First-principles data

We ran r2SCAN meta-GGA on rhombohedral LaNiZnAl (space group R3m, #160) and found that its hull distance is 80 meV per atom, its cohesive energy is 3.85 eV/atom, its electronic DOS g(EF) is 0.80 per eV per atom, its band value of the electronic specific heat coefficient is 7.56 mJ/(mol K²) and its density is 6.00 g cm⁻³.

We ran r2SCAN+rVV10 on orthorhombic BaEuMgTe3 (space group Cmcm, #63) and found that its hull distance is 37 meV per atom, its cohesive energy is 4.00 eV/atom, its electronic DOS g(EF) is 0.05 per eV per atom, its band value of the electronic specific heat coefficient is 0.72 mJ/(mol K²), its density is 5.45 g cm⁻³ and its ΔHf (incl. SOC) is -1.663 eV/atom.

When orthorhombic Mn2ZrNbO8 (space group Cmmm, #65) is calculated with r2SCAN+U, the hull distance is 86 meV per atom, the electronic DOS g(EF) is 0.15 per eV per atom, the band value of the electronic specific heat coefficient is 4.3 mJ/(mol K²) and the density is 5.26 g cm⁻³.

When Ni2PdSi2 (space group C2/m) is calculated with r2SCAN meta-GGA, the hull distance is 97 meV per atom, the cohesive energy is 5.03 eV/atom, the electronic DOS g(EF) is 0.28 per eV per atom, the band value of the electronic specific heat coefficient is 3.35 mJ/(mol K²) and the density is 7.63 g cm⁻³.

When cubic Y2Rh6B (space group Fm-3m, #225) is calculated with r2SCAN meta-GGA, the hull distance is 0.0 meV per atom, the cohesive energy is 5.98 eV/atom, the electronic DOS g(EF) is 0.65 per eV per atom, the band value of the electronic specific heat coefficient is 13.68 mJ/(mol K²) and the density is 9.83 g cm⁻³.

When tetragonal Pt4Cu (space group I4/m, #87) is calculated with r2SCAN meta-GGA, the hull distance is 32 meV per atom, the cohesive energy is 5.41 eV/atom, the electronic DOS g(EF) is 1.30 per eV per atom, the band value of the electronic specific heat coefficient is 15.30 mJ/(mol K²), the density is 19.16 g cm⁻³ and the ΔHf (incl. SOC) is -0.082 eV/atom.

We ran r2SCAN meta-GGA on orthorhombic CuNi2Se4 (space group Cmmm, #65) and found that its hull distance is 16 meV per atom, its cohesive energy is 3.65 eV/atom, its electronic DOS g(EF) is 0.37 per eV per atom, its band value of the electronic specific heat coefficient is 6.16 mJ/(mol K²) and its density is 6.48 g cm⁻³.

We ran r2SCAN+U on rhombohedral Ni3Fe2V(PO4)6 (space group R3, #146) and found that its hull distance is 109 meV per atom, its electronic DOS g(EF) is 0.18 per eV per atom, its band value of the electronic specific heat coefficient is 15.5 mJ/(mol K²) and its density is 3.59 g cm⁻³.

When PdTi4S8 (space group R-3m) is calculated with r2SCAN meta-GGA, the hull distance is 79 meV per atom, the cohesive energy is 4.91 eV/atom, the electronic DOS g(EF) is 0.39 per eV per atom, the band value of the electronic specific heat coefficient is 12.0 mJ/(mol K²) and the density is 3.67 g cm⁻³.

When tetragonal Y5Rh2Cu (space group I4/mcm, #140) is calculated with r2SCAN meta-GGA, the hull distance is 46 meV per atom, the cohesive energy is 4.94 eV/atom, the electronic DOS g(EF) is 0.64 per eV per atom, the band value of the electronic specific heat coefficient is 12.00 mJ/(mol K²) and the density is 6.14 g cm⁻³.

We ran r2SCAN meta-GGA on L12 PuPb3 and found that its hull distance is 0.0 meV per atom, its cohesive energy is 3.28 eV/atom, its electronic DOS g(EF) is 1.18 per eV per atom, its band value of the electronic specific heat coefficient is 11.12 mJ/(mol K²), its density is 12.5 g cm⁻³ and its ΔHf (incl. SOC) is -0.346 eV/atom. Measurements on it find a density of 12.86 g/cm³ (probably ordered AuCu3 type, X-ray).

We ran r2SCAN meta-GGA on orthorhombic Ca2ScZn3 (space group Cmmm, #65) and found that its hull distance is 33 meV per atom, its cohesive energy is 2.37 eV/atom, its electronic DOS g(EF) is 0.57 per eV per atom, its band value of the electronic specific heat coefficient is 8.04 mJ/(mol K²) and its density is 4.02 g cm⁻³.

We ran r2SCAN meta-GGA on ThCoAs (space group P-3m1) and found that its hull distance is 156 meV per atom, its cohesive energy is 5.42 eV/atom, its electronic DOS g(EF) is 0.62 per eV per atom, its band value of the electronic specific heat coefficient is 4.35 mJ/(mol K²), its density is 10.44 g cm⁻³ and its ΔHf (incl. SOC) is -0.918 eV/atom.

We ran r2SCAN meta-GGA on MgAu2Bi (space group P4/mmm) and found that its hull distance is 104 meV per atom, its cohesive energy is 2.96 eV/atom, its electronic DOS g(EF) is 0.31 per eV per atom, its band value of the electronic specific heat coefficient is 2.88 mJ/(mol K²), its density is 12.48 g cm⁻³ and its ΔHf (incl. SOC) is -0.228 eV/atom.

We ran r2SCAN meta-GGA on tetragonal Pd8Zn2Se (space group P4/mmm, #123) and found that its hull distance is 24 meV per atom, its cohesive energy is 3.80 eV/atom, its electronic DOS g(EF) is 0.61 per eV per atom, its band value of the electronic specific heat coefficient is 15.8 mJ/(mol K²) and its density is 10.5 g cm⁻³.

When orthorhombic TiMnSi (space group Pnma, #62) is calculated with r2SCAN meta-GGA, the hull distance is 13 meV per atom, the cohesive energy is 4.85 eV/atom, the electronic DOS g(EF) is 0.21 per eV per atom, the band value of the electronic specific heat coefficient is 1.50 mJ/(mol K²) and the density is 5.12 g cm⁻³.

We ran r2SCAN meta-GGA on cubic TiFeRhGa (space group F-43m, #216) and found that its hull distance is 24 meV per atom, its cohesive energy is 5.00 eV/atom, its electronic DOS g(EF) is 0.05 per eV per atom, its band value of the electronic specific heat coefficient is 0.48 mJ/(mol K²) and its density is 8.74 g cm⁻³.

When triclinic Ag3Au7Al2 (space group P-1, #2) is calculated with r2SCAN meta-GGA, the hull distance is 59 meV per atom, the cohesive energy is 3.45 eV/atom, the electronic DOS g(EF) is 0.28 per eV per atom, the band value of the electronic specific heat coefficient is 7.8 mJ/(mol K²), the density is 13.32 g cm⁻³ and the ΔHf (incl. SOC) is -0.148 eV/atom.

We ran r2SCAN+rVV10 on Pd3VTe8 (space group C2/m) and found that its hull distance is 51 meV per atom, its cohesive energy is 3.54 eV/atom, its electronic DOS g(EF) is 0.47 per eV per atom, its band value of the electronic specific heat coefficient is 13.3 mJ/(mol K²), its density is 7.68 g cm⁻³ and its ΔHf (incl. SOC) is -0.345 eV/atom.

We ran r2SCAN meta-GGA on orthorhombic Fe14ZnGe (space group Cmmm, #65) and found that its hull distance is 23 meV per atom, its cohesive energy is 4.43 eV/atom, its electronic DOS g(EF) is 0.47 per eV per atom, its band value of the electronic specific heat coefficient is 17.8 mJ/(mol K²) and its density is 7.99 g cm⁻³.

We ran r2SCAN+U+rVV10 on trigonal Cs3SrCr2Br9 (space group P-3m1, #164) and found that its hull distance is 42 meV per atom, its electronic DOS g(EF) is 0.08 per eV per atom, its band value of the electronic specific heat coefficient is 2.7 mJ/(mol K²) and its density is 4.39 g cm⁻³.

We ran r2SCAN meta-GGA on trigonal Au7Zn2 (space group P-3m1, #164) and found that its hull distance is 39 meV per atom, its cohesive energy is 3.08 eV/atom, its electronic DOS g(EF) is 0.28 per eV per atom, its band value of the electronic specific heat coefficient is 6.03 mJ/(mol K²), its density is 16.55 g cm⁻³ and its ΔHf (incl. SOC) is -0.096 eV/atom.

We ran r2SCAN meta-GGA on tetragonal HfPd9Ag2 (space group P4/mmm, #123) and found that its hull distance is 28 meV per atom, its cohesive energy is 4.41 eV/atom, its electronic DOS g(EF) is 0.73 per eV per atom, its band value of the electronic specific heat coefficient is 20.8 mJ/(mol K²), its density is 11.99 g cm⁻³ and its ΔHf (incl. SOC) is -0.330 eV/atom.

We ran r2SCAN+U on triclinic SrCa7Mn7TiO21 (space group P1, #1) and found that its hull distance is 97 meV per atom, its electronic DOS g(EF) is 0.08 per eV per atom, its band value of the electronic specific heat coefficient is 7.0 mJ/(mol K²) and its density is 4.24 g cm⁻³.